DFT results

With GGA-PBEsol, we obtain for BaSrGa6AlIn (Imm2) (-1% biaxial strain in the (010) plane) a volume per atom of 22 Å^3/atom.
With r²SCAN, we obtain for rhombohedral intermetallic BaPdPt$_{2}$In$_{4}$ (R$\bar{3}$m, no. 166) a shear modulus μ of 28.6 GPa, an E-modulus of 75.3 GPa, a Poisson's ratio ν of 0.31, a mass density of 9.70 g/cm³, a bulk modulus B of 63.5 GPa and a universal anisotropy factor A$_{U}$ of 2.8.
With GGA-PBEsol, we obtain for monoclinic iron chromium selenide FeCr$_{2}$Se$_{4}$ (010) (C2/m, no. 12) (3.6 Å film) a computed E$_{gap}$ of 0.0 eV.
Calculations on cubic intermetallic MgNi$_{4}$Ga$_{3}$ (Im$\bar{3}$m, no. 229) with r²SCAN yield a volume per atom of 12 Å^3/atom.
Calculations on tetragonal MgAg$_{2}$SiTe$_{4}$ (I$\bar{4}$2m, no. 121) (temperature: 600, bands: hse06, carriers: holes, doping: 19) with AMSET without the carriers' screening of phonons (r²SCAN's bands fitted to HSE06's, with spin-orbit coupling) yield a Seebeck coefficient calculated with AMSET at 600 K and a hole concentration of 10¹⁹ cm⁻³ of 353 μV/K, an AMSET power factor S²σ at optimal hole doping at 600 K of 13.0 μW/(cm K²), a maximum p-type power factor along the best axis at 600 K from AMSET of 14.3 μW/(cm K²), an AMSET peak σS² along the most favorable axis divided by σS² along the least favorable axis at equal p-type doping and 600 K of 1.4 and a maximum p-type thermoelectric figure of merit at 600 K (assumed κ$_{L}$) of 0.50.
With r²SCAN+SOC, we obtain for K2Li2CdF6 (C2/m) a spin splitting of the valence band of 0.00 meV, a spin-splitting parameter α of the valence band of 0.00 eV Å, a conduction-electron spin splitting of 0.00 meV and a spin-splitting coefficient α$_{CB}$ of 0.00 eV Å.
With EAM (force field), we obtain for tetragonal intermetallic WPd$_{4}$ (I4/m, no. 87) a K$_{0}$ of 159 GPa.
Calculations on monoclinic Cs$_{2}$BrCl$_{5}$ (100) (P2$_{1}$/m, no. 11) with r²SCAN yield a surface energy γ of 0.1 J m⁻².
Calculations on orthorhombic osmium oxide pentafluoride (Pna2$_{1}$, no. 33) with r²SCAN+rVV10 yield a 300 K effective density of valence-band states N$_{V}$ of 1.6e+21 per cm³, a valence-band separation E$_{v1}$ − E$_{v2}$ within the VBM spin channel of 0.00 eV and an absolute energy difference between the majority- and minority-spin VBMs of 2.03 eV.
Calculations on a configurationally random alloy of Al$_{1.5}$In$_{0.5}$O$_{3}$ (R$\bar{3}$c, no. 167) with HSE yield a computed E$_{gap}$ of 5.3 eV.
Calculations on MnFe2Te3 (P21/m) with r²SCAN+rVV10 yield a maximum spin moment within an atomic sphere of 3.95 μB.
Calculations on tetragonal francium vanadium bromide Fr$_{2}$VBr$_{6}$ (I4/mmm, no. 139) with r²SCAN+U+rVV10 yield a depth of the opposite-spin VBM below the overall VBM of 0.01 eV and a width of the fully spin-polarized energy window above the CBM of 0.95 eV.